DFT results

According to r2SCAN+U, BaCo(CO3)2 (P-1, triclinic) has a gap slope with pressure of -3.3 meV/GPa, a calculated gap slope with log volume of 0.23 eV, a calculated least direct gap slope with log volume of 0.23 eV, a log moment slope with log volume of 0.02 and a hydrostatic bulk modulus of 69.1 GPa.
At the r2SCAN+rVV10 level, C6H6NO6P (P21) shows a gap slope with pressure of -129 meV/GPa, a calculated gap slope with log volume of 2.13 eV, a calculated least direct gap slope with log volume of 2.13 eV and a hydrostatic bulk modulus of 16.5 GPa.
According to r2SCAN, Li5NCl2 (R-3m, rhombohedral) has a gap slope with pressure of -21.3 meV/GPa, a calculated gap slope with log volume of 0.85 eV, a calculated least direct gap slope with log volume of -3.77 eV and a hydrostatic bulk modulus of 40.1 GPa.
At the r2SCAN level, HoBi2O4I (P4/mmm, tetragonal) (remark: 4f levels left out) shows a gap slope with pressure of 105 meV/GPa, a calculated gap slope with log volume of -7.08 eV, a calculated least direct gap slope with log volume of -7.84 eV and a hydrostatic bulk modulus of 67.2 GPa.